Computed values

We ran HSE on Rb2NaZrOF5 (I4mm) and found that its unit cell volume (20 atoms) is 338.9 Å³.